We ran r2SCAN+D3 on amorphous As47Se25.6Te16.4Ge11 (remark: a learned potential made the glass) and found that its formation energy is 0.028 eV/atom.

We ran DFT-r2SCAN on amorphous Si0.56Y0.44O1.6N0.12 (remark: a learned potential made the glass) and found that its formation energy is -3.171 eV/atom.

When amorphous Si0.69Al0.18Sc0.13O1.04N0.54 is calculated with DFT-r2SCAN (remark: a learned potential made the glass), the formation energy is -2.329 eV/atom.